| Compound | Space group | Functional | Remark | Energy of mixing from BaO and SrO in the Fm-3m structure [meV/atom] |
|---|---|---|---|---|
| tetragonal BaSrO2 | P4/mmm | rigid-ion Morse (force field) | doubtful: the cell and its end members may not have kept one structure | 38.45 |